1. fergusonite lutetium orthoniobate, (001) biaxial strain, ε = +1%: PET-MAD-S 1.6 (machine-learned potential) frequency of the lowest Γ-point optical mode (negative values denote imaginary frequencies) 103.8 1/cm
2. Ba2V3F10 [C2/m]: r2SCAN+U critical temperature for antiferromagnetic order 12 K, mean-field transition temperature TMF 181 K, θCW -127 K, magnon energy bandwidth 27 meV, largest spin-wave velocity 13 km s⁻¹
3. hafnium zirconium nitride (Hf3ZrN) [Cm]: r2SCAN mean Bader charge on hafnium atoms 0.51 e, mean Bader charge on zirconium atoms 0.44 e, mean Bader charge on nitrogen atoms -1.98 e
4. tantalum iridium sulfide (TaIrS4) [Pmn21]: r2SCAN+rVV10 shifted to the HSE06 gap refractive index extrapolated to infinite wavelength 3.29, high-frequency dielectric constant ε∞ 10.8, refractive index at 589 nm 3.20, birefringence in the long-wavelength limit 0.840, Δn(589 nm) 0.983, photon energy hν at the 1 per micron onset of direct absorption 1.10 eV
5. B2 MnZn: r2SCAN shear modulus G 37.5 GPa, modulus of elasticity 99.2 GPa, Poisson's ratio ν 0.32, crystal density 7.09 g/cc, hydrostatic bulk modulus 94.0 GPa, universal anisotropy factor AU 31
6. Cs2Cu2HfS4 [C2/m]: r2SCAN ΔE_hull 35 meV per atom, atomization energy per atom 4.30 eV/atom, crystal density 5.55 g/cc, E_form (SOC) -1.258 eV/atom
7. Ba3Sn2O7 [I4/mmm]: r2SCAN crystal density 6.81 g/cc, E_hull (compound itself excluded from the hull) -1 meV per atom, atomization energy per atom 5.26 eV/atom
8. Ca3N2 [C2/m], electrons: r2SCAN + SOC thermopower S with 1e+18 carriers/cm³ at 600 K -440 μV K⁻¹, thermopower S with 1e+19 carriers/cm³ at 600 K -247 μV K⁻¹, thermopower S with 1e+20 carriers/cm³ at 600 K -97 μV K⁻¹, thermopower S with 1e+21 carriers/cm³ at 600 K -69 μV K⁻¹